At the HSE06 level, amorphous SiO2-Ta2O5-Sc2O3 (molar ratio 65.8:22.1:12.1) (remark: a learned potential made the glass) shows a calculated bandgap with tail states of 5.224 eV.